Calculated properties

| Crystal | Space group | Functional | Result |
|---|---|---|---|
| Ca₂AgBiS₄ | P2/m, No. 10 | PET-MAD-S 1.6 (machine-learned potential) | volume of the unit cell (8 atoms) 184.2 Å³; volume per atom 23.03 Å³ |
| tantalum metal (Ta) | P6₃/mmc, No. 194 | PET-OMat-S (machine-learned potential) | volume of the unit cell 225.9 Å³; number of atoms in the cell 12 |
| Be₄Te₃Se | P4̄3m, No. 215 | revTPSS | volume of the unit cell 169.1 Å³; number of formula units Z 1 |
| ε-iron monosilicide | P2₁3, No. 198 | SevenNet-0 (machine-learned potential) | volume of the unit cell (8 atoms) 87.99 Å³ |